Simulation summary

With r²SCAN, we obtain for Ba3Pd3Zn3Ga2Si in Cm (remark: doubtful) a mixing enthalpy with respect to R3m BaPdZnGa and R3m BaPdZnSi of 4.053 meV atom⁻¹.